At the r2SCAN level, Ru5V4Sc (P4/mmm) shows a cell volume V of 138.9 Å³, a number of atoms in the cell of 10 and a volume per atom of 13.89 Å³.

At the r2SCAN+rVV10 level, Nb2Zn2Se5 (P2_1/c) shows a cell volume V (Z = 8) of 1558 Å³.

According to LDA, GaBAsSb (P3m1) has a cell volume V of 76.32 Å³ and a number of atoms in the cell of 4.

At the r2SCAN level, NiTiGe (Pnma) shows a cell volume V of 164.5 Å³, a number of formula units Z of 4 and a volume per atom of 13.71 Å³.

At the PBEsol level, TaErO4 (I-4m2) shows a cell volume V of 173.5 Å³, a number of atoms in the cell of 12 and a volume per atom of 14.46 Å³.

According to r2SCAN, CsLuSe2 (R-3m) has a cell volume V (hexagonal axes) of 376.4 Å³ and a number of formula units Z of 3.

At the PBEsol level, Pt2Ru (P-3m1) shows a cell volume V of 43.34 Å³ and a number of atoms in the cell of 3.

At the r2SCAN level, wurtzite AlAs shows a cell volume V of 91.36 Å³, a number of formula units Z of 2 and a volume per atom of 22.84 Å³.

According to MS0, MoTa4 (R-3m) has a cell volume V (hexagonal axes) of 255.8 Å³, a number of formula units Z of 3 and a volume per atom of 17.05 Å³.

According to HSE06, ZnHg2PbTe4 (R3m) has a cell volume V (hexagonal axes, Z = 3) of 873.2 Å³ and a volume per atom of 36.38 Å³.

At the LDA level, ZnPb2Cl6 (I4/mmm) shows a cell volume V (Z = 2) of 396.9 Å³ and a volume per atom of 22.05 Å³.

According to r2SCAN, FeAl2Ge (P21/m) has a cell volume V (Z = 8) of 458.9 Å³.